ZrTiGe₂Si₂ (C2, No. 5); PBEsol+DMFT; electronic heat capacity coefficient γ 5.478 mJ/(mol K²)
SrIr₃Ge₇ (R3̄c, No. 167); r²SCAN; energy above hull 5 meV/atom; cohesive energy 4.98 eV/atom; states at Fermi level 0.29 per eV per atom; unenhanced Sommerfeld coefficient 7.4 mJ/(mol K²); density 10.25 g/cm³; formation energy with spin-orbit coupling -0.392 eV/atom
Fr₂In(IO₃)₆ (R3̄, No. 148); r²SCAN; energy above hull 42 meV/atom; states at Fermi level 0.40 per eV per atom; unenhanced Sommerfeld coefficient 25.6 mJ/(mol K²); density 5.45 g/cm³; formation energy with spin-orbit coupling -0.634 eV/atom
La₃Ni₂Al₃ (Cmcm, No. 63); r²SCAN; energy above hull 72 meV/atom; cohesive energy 4.43 eV/atom; states at Fermi level 0.84 per eV per atom; unenhanced Sommerfeld coefficient 15.84 mJ/(mol K²); density 5.64 g/cm³
AgI (P6₃mc, No. 186); r²SCAN+rVV10; vibrational entropy (50 K) 28.6 J/(mol K); vibrational entropy (100 K) 56.2 J/(mol K); vibrational entropy (200 K) 88.6 J/(mol K); vibrational entropy (298 K) 108.2 J/(mol K); vibrational entropy (600 K) 142.8 J/(mol K); vibrational entropy (1000 K) 168.2 J/(mol K); vs lab value: AgI (iodargyrite, P63mc): standard entropy 115.5 J/(mol K) (298 K)
MgPd₄Sb (C2/m, No. 12); r²SCAN; energy above hull 85 meV/atom; cohesive energy 3.93 eV/atom; states at Fermi level 0.43 per eV per atom; unenhanced Sommerfeld coefficient 6.18 mJ/(mol K²); density 9.81 g/cm³; formation energy with spin-orbit coupling -0.477 eV/atom
CaMg₃Te₄ (Pm3̄m, No. 221); r²SCAN; mean linear thermal expansion coefficient at 300 K 22.25 10⁻⁶/K; mean Grüneisen parameter at 300 K 2.189; heat capacity at constant pressure at 300 K 201.36 J/(mol K); entropy at 298.15 K 331.44 J/(mol K)
PtCoAl (P-62m); PBEsol+DMFT; electronic heat capacity coefficient γ 30.18 mJ/(mol K²)
Ba₂Mg₃F₁₀ (C2/m, No. 12); r²SCAN; vibrational entropy (50 K) 28 J/(mol K); vibrational entropy (100 K) 100 J/(mol K); vibrational entropy (200 K) 248 J/(mol K); vibrational entropy (298 K) 366 J/(mol K); vibrational entropy (600 K) 604 J/(mol K); vibrational entropy (1000 K) 790 J/(mol K)
Ba₆AuI₃Br₂ (C2/m, No. 12); r²SCAN+rVV10; energy above hull 36 meV/atom; cohesive energy 3.59 eV/atom; states at Fermi level 0.57 per eV per atom; unenhanced Sommerfeld coefficient 16.2 mJ/(mol K²); density 5.47 g/cm³; formation energy with spin-orbit coupling -1.548 eV/atom
La2RuIr3 (P63/mmc); PBEsol+DMFT; electronic heat capacity coefficient γ 11.934 mJ/(mol K²)
Ti₃Nb (Pmmn, No. 59); r²SCAN; energy above hull 70 meV/atom; cohesive energy 5.05 eV/atom; states at Fermi level 1.14 per eV per atom; unenhanced Sommerfeld coefficient 10.80 mJ/(mol K²); density 5.63 g/cm³; vs lab value: Ti0.75Nb0.25 (alloy): Sommerfeld coefficient 8.4 mJ/(mol K²) (low-temperature specific heat)
Y2Mg4C3Se (P-3m1), at: M; PET-MAD, harmonic, at constant volume, on a structure that the potential relaxed and DFT didn't; harmonic heat capacity at 298 K by a learned potential 206 J/(mol K)
Gd₆FeBi₂ (P6̄2m, No. 189); r²SCAN+rVV10; energy above hull 0.0 meV/atom; cohesive energy 4.54 eV/atom; states at Fermi level 0.63 per eV per atom; unenhanced Sommerfeld coefficient 13.41 mJ/(mol K²); density 9.15 g/cm³; formation energy with spin-orbit coupling -0.556 eV/atom
Ru₂FeGa (Fm3̄m, No. 225); r²SCAN; energy above hull 0.0 meV/atom; cohesive energy 5.25 eV/atom; states at Fermi level 0.65 per eV per atom; unenhanced Sommerfeld coefficient 6.08 mJ/(mol K²); density 10.32 g/cm³
ScIrNiGe₂ (I4̄m2, No. 119); PBEsol+DMFT; electronic heat capacity coefficient γ 9.835 mJ/(mol K²)
CrAsP (C2/m, No. 12); r²SCAN; energy above hull 180 meV/atom; cohesive energy 3.45 eV/atom; states at Fermi level 0.33 per eV per atom; unenhanced Sommerfeld coefficient 2.37 mJ/(mol K²); density 6.01 g/cm³
LaCu2Si2 (I4/mmm); r²SCAN; energy above hull 0.0 meV/atom; cohesive energy 4.83 eV/atom; states at Fermi level 0.28 per eV per atom; unenhanced Sommerfeld coefficient 3.30 mJ/(mol K²); density 6.28 g/cm³; vs lab value: Sommerfeld coefficient 4 mJ/(mol K²) (ThCr2Si2 type, approximate)
K₂CrOF₅ (Cmcm, No. 63); r²SCAN+U; isochoric heat capacity (50 K) 58.5 J/(mol K); isochoric heat capacity (100 K) 108.9 J/(mol K); isochoric heat capacity (200 K) 162.9 J/(mol K); isochoric heat capacity (298 K) 188.1 J/(mol K); isochoric heat capacity (600 K) 212.4 J/(mol K); isochoric heat capacity (1000 K) 219.6 J/(mol K)
TiTa7 (P4/mmm); PBEsol+DMFT; electronic heat capacity coefficient γ 31.000 mJ/(mol K²)
Mn₃AlC (Pm3̄m, No. 221); r²SCAN; energy above hull 0.0 meV/atom; cohesive energy 4.36 eV/atom; states at Fermi level 0.52 per eV per atom; unenhanced Sommerfeld coefficient 6.05 mJ/(mol K²); density 5.46 g/cm³
Ba₃Zn₂Ga₃ (C2/m, No. 12); r²SCAN; energy above hull 83 meV/atom; cohesive energy 2.55 eV/atom; states at Fermi level 0.52 per eV per atom; unenhanced Sommerfeld coefficient 9.76 mJ/(mol K²); density 5.22 g/cm³
Sc₆Cu₅In (Cmmm, No. 65); r²SCAN; energy above hull 31 meV/atom; cohesive energy 4.13 eV/atom; states at Fermi level 0.60 per eV per atom; unenhanced Sommerfeld coefficient 17.0 mJ/(mol K²); density 5.42 g/cm³
SrLa₇ (Fm3̄m, No. 225); r²SCAN; energy above hull 77 meV/atom; cohesive energy 3.59 eV/atom; states at Fermi level 1.33 per eV per atom; unenhanced Sommerfeld coefficient 25.20 mJ/(mol K²); density 5.67 g/cm³
SrPdBi₃ (Pmn2₁, No. 31); r²SCAN+rVV10; energy above hull 75 meV/atom; cohesive energy 3.29 eV/atom; states at Fermi level 0.46 per eV per atom; unenhanced Sommerfeld coefficient 5.40 mJ/(mol K²); density 9.21 g/cm³; formation energy with spin-orbit coupling -0.465 eV/atom
Rb₂Pt(CN)₄ (Imma, No. 74); r²SCAN; vibrational entropy (50 K) 62 J/(mol K); vibrational entropy (100 K) 136 J/(mol K); vibrational entropy (200 K) 243 J/(mol K); vibrational entropy (298 K) 321 J/(mol K); vibrational entropy (600 K) 477 J/(mol K); vibrational entropy (1000 K) 603 J/(mol K)
UPt (Cmcm, No. 63); r²SCAN; energy above hull 0.0 meV/atom; cohesive energy 6.42 eV/atom; states at Fermi level 1.18 per eV per atom; unenhanced Sommerfeld coefficient 5.54 mJ/(mol K²); density 15.7 g/cm³; formation energy with spin-orbit coupling -0.844 eV/atom; vs lab value: UPt (phase not stated): Sommerfeld coefficient 110 mJ/(mol K²) (polycrystal, fit below 10 K with spin-wave term, specific heat)
La2Rh2In (Immm); r²SCAN; energy above hull 49 meV/atom; cohesive energy 5.00 eV/atom; states at Fermi level 0.69 per eV per atom; unenhanced Sommerfeld coefficient 8.15 mJ/(mol K²); density 8.45 g/cm³
Li2Tm3Ge3 (Cmcm); r²SCAN; energy above hull 86 meV/atom; states at Fermi level 0.22 per eV per atom; unenhanced Sommerfeld coefficient 4.24 mJ/(mol K²); density 7.66 g/cm³; net moment without 4f moments 0.93 μB per formula unit
Sc₆ZnIn₃ (P2₁/m, No. 11); r²SCAN; energy above hull 61 meV/atom; cohesive energy 3.70 eV/atom; states at Fermi level 0.66 per eV per atom; unenhanced Sommerfeld coefficient 15.7 mJ/(mol K²); density 5.12 g/cm³
Hf₂NbFe₈Al (R3m, No. 160); r²SCAN; energy above hull 31 meV/atom; cohesive energy 5.19 eV/atom; states at Fermi level 0.55 per eV per atom; unenhanced Sommerfeld coefficient 15.6 mJ/(mol K²); density 9.29 g/cm³; formation energy with spin-orbit coupling -0.186 eV/atom
ScTi₂BiO₆ (I4mm, No. 107); PBEsol+DMFT; electronic heat capacity coefficient γ 72.85 mJ/(mol K²)